SnP2S6 in R3 | r2SCAN+rVV10 | elastic tensor component C<sub>15</sub>: 2.5 GPa
Ni2RhSb6 in P-31m | r²SCAN | elastic tensor component C<sub>11</sub>: 191 GPa | elastic tensor component C<sub>12</sub>: 63.1 GPa | elastic tensor component C<sub>13</sub>: 71.1 GPa | elastic tensor component C<sub>33</sub>: 138 GPa | elastic tensor component C<sub>44</sub>: 84.1 GPa | elastic tensor component C<sub>15</sub>: 8.6 GPa
YMnF<sub>5</sub> in C2/c | r2SCAN+U | elastic tensor component C<sub>44</sub>: 33.9 GPa | elastic tensor component C<sub>55</sub>: 56.9 GPa | elastic tensor component C<sub>66</sub>: 16.6 GPa | elastic tensor component C<sub>15</sub>: 61.1 GPa | elastic tensor component C<sub>25</sub>: -18.6 GPa | elastic tensor component C<sub>35</sub>: -18.5 GPa
Ni<sub>2</sub>Sb<sub>3</sub>Te in Pm | r²SCAN | elastic tensor component C<sub>11</sub>: 133 GPa | elastic tensor component C<sub>12</sub>: 78.7 GPa | elastic tensor component C<sub>13</sub>: 60.5 GPa | elastic tensor component C<sub>22</sub>: 142 GPa | elastic tensor component C<sub>23</sub>: 43.3 GPa | elastic tensor component C<sub>33</sub>: 186 GPa
Zn<sub>2</sub>TeO<sub>5</sub> in C2/c | r²SCAN | elastic tensor component C<sub>11</sub>: 197 GPa | elastic tensor component C<sub>12</sub>: 129 GPa | elastic tensor component C<sub>13</sub>: 120 GPa | elastic tensor component C<sub>22</sub>: 200 GPa | elastic tensor component C<sub>23</sub>: 111 GPa | elastic tensor component C<sub>33</sub>: 278 GPa
Hf<sub>3</sub>Mn<sub>2</sub>Co in Pmmm | r²SCAN | elastic tensor component C<sub>11</sub>: 255 GPa | elastic tensor component C<sub>12</sub>: 85.8 GPa | elastic tensor component C<sub>13</sub>: 67.8 GPa | elastic tensor component C<sub>22</sub>: 220 GPa | elastic tensor component C<sub>23</sub>: 79.4 GPa | elastic tensor component C<sub>33</sub>: 238 GPa
Y<sub>3</sub>ScC<sub>2</sub> in C2/m | r2SCAN+rVV10 | elastic tensor component C<sub>11</sub>: 89.6 GPa | elastic tensor component C<sub>12</sub>: 39.8 GPa | elastic tensor component C<sub>13</sub>: 61.1 GPa | elastic tensor component C<sub>22</sub>: 168 GPa | elastic tensor component C<sub>23</sub>: 30.4 GPa | elastic tensor component C<sub>33</sub>: 110 GPa
ZnBeS<sub>2</sub> in I-42d | r²SCAN | elastic tensor component C<sub>11</sub>: 135 GPa | elastic tensor component C<sub>12</sub>: 65.7 GPa | elastic tensor component C<sub>13</sub>: 65.1 GPa | elastic tensor component C<sub>33</sub>: 127 GPa | elastic tensor component C<sub>44</sub>: 65.6 GPa | elastic tensor component C<sub>66</sub>: 66.2 GPa
NH<sub>4</sub>AuBr<sub>3</sub> in Pmc2<sub>1</sub> | r2SCAN+rVV10 | elastic tensor component C<sub>11</sub>: 81.2 GPa | elastic tensor component C<sub>12</sub>: 11.4 GPa | elastic tensor component C<sub>13</sub>: 13.7 GPa | elastic tensor component C<sub>22</sub>: 22.3 GPa | elastic tensor component C<sub>23</sub>: 16.5 GPa | elastic tensor component C<sub>33</sub>: 27.8 GPa
Mg<sub>3</sub>NbRh<sub>4</sub> in Pmmm | r²SCAN | elastic tensor component C<sub>44</sub>: 64.6 GPa | elastic tensor component C<sub>55</sub>: 84.8 GPa | elastic tensor component C<sub>66</sub>: 77.6 GPa
SrCo<sub>3</sub>P<sub>2</sub> in C2/m | r²SCAN | elastic tensor component C<sub>11</sub>: 203 GPa | elastic tensor component C<sub>12</sub>: 39.8 GPa | elastic tensor component C<sub>13</sub>: 55.7 GPa | elastic tensor component C<sub>22</sub>: 216 GPa | elastic tensor component C<sub>23</sub>: 62.1 GPa | elastic tensor component C<sub>33</sub>: 117 GPa
Ba2SrYS4 in P2/m | r2SCAN+rVV10 | elastic tensor component C<sub>44</sub>: 50.7 GPa | elastic tensor component C<sub>55</sub>: 48.5 GPa | elastic tensor component C<sub>66</sub>: 36.6 GPa | elastic tensor component C<sub>15</sub>: -16.5 GPa | elastic tensor component C<sub>25</sub>: 18.1 GPa | elastic tensor component C<sub>35</sub>: -0.9 GPa